Within PBEsol, LaAg₃ (Fm-3m, #225) is found to have a unit cell volume (Z = 4) of 348.2 Å³.
Bi₂EuK₃S₆ (C2/m, #12) was studied in MACE-MPA-0 (machine-learned potential), where its unit-cell volume (24 atoms) equals 669.8 Å³.
Zr3Pt2LiZn3 (P-62m) was studied in PET-OMAD-S (machine-learned potential), where its cell volume (Z = 1) equals 151.3 Å³.
Ni2Cu3Al2In3 (Cm) was studied in PBEsol, where its cell volume equals 301.7 Å³ and its number of atoms in the cell equals 20.
Within r2SCAN, Co₂Fe₂Mn₃ (R3m, #160) is found to have a conventional cell volume (hexagonal axes) of 212.7 Å³ and a number of formula units Z of 3.
Au₄NiFe₃ (P2/m, #10) was studied in LDA, where its unit cell volume equals 110.8 Å³, its number of atoms in the cell equals 8 and its volume per atom equals 13.85 Å³.
CdMg₂As₂ (P3m1, #156) was studied in r2SCAN+rVV10, where its conventional cell volume (5 atoms) equals 107.4 Å³.
Within PET-MAD-S 1.6 (machine-learned potential), MoNbN₂ (P6₃/mmc, #194) is found to have a unit cell volume (Z = 2) of 83.75 Å³.
Within PBEsol, NdTeCl (P4/nmm, #129) is found to have a conventional cell volume (Z = 2) of 156.4 Å³ and a volume per atom of 26.06 Å³.
Within r2SCAN, Pt₂RhB (Cm, #8) is found to have a cell volume of 104.4 Å³ and a number of formula units Z of 2.
CdSnO₂ (P4mm, #99) was studied in r2SCAN+D3(BJ), where its unit cell volume (Z = 1) equals 66.78 Å³ and its volume per atom equals 16.69 Å³.
Within r2SCAN, GaZr₂Hf (P4/mmm, #123) is found to have a volume of the unit cell (4 atoms) of 81.04 Å³.
Within r2SCAN+rVV10, 3R graphite (carbon) is found to have a unit cell volume (hexagonal axes) of 52.44 Å³ and a number of atoms in the cell of 6.
Within CHGNet 0.3.0+D3(BJ) (machine-learned potential), tantala (Cmcm, #63) is found to have a conventional cell volume of 398.2 Å³ and a number of formula units Z of 4.
Cu2Cd2N (P4/mmm) was studied in PBEsol, where its cell volume (Z = 1) equals 75.69 Å³ and its volume per atom equals 15.14 Å³.
Ti₂ZrSb (P4₂/mmc, #131) was studied in r2SCAN, where its volume of the unit cell equals 155.2 Å³ and its number of atoms in the cell equals 8.